DFT results

At the DFT-HSE06 level, Cu3AsTe4 in I-42m (+4.5% shear strain between [110] and [001]) shows a density of states within about 0.2 eV of the Fermi level of 0.141 states/eV per atom.
At the DFT-PBEsol level, NbFeNiGa (100) in I-4m2, tetragonal (film 7.7 angstroms in thickness) shows a density of states within about 0.2 eV of the Fermi level of 0.966 states/eV per atom.
At the DFT (LDA) level, Ba2Zn (101) in I4/mcm, tetragonal (film 11.0 angstroms in thickness) shows a density of states within about 0.2 eV of the Fermi level of 1.172 states/eV per atom.
At the DFT-PBEsol level, Ti3IrRh2 in P4/mmm, tetragonal shows a density of states within about 0.2 eV of the Fermi level of 1.147 states/eV per atom, a shear modulus (Hill average) of 67.01 GPa, a Young's modulus (Hill average) of 182.7 GPa, an elastic constant C11 of 344.3 GPa, an elastic constant C12 of 145.4 GPa and an elastic constant C13 of 177.9 GPa.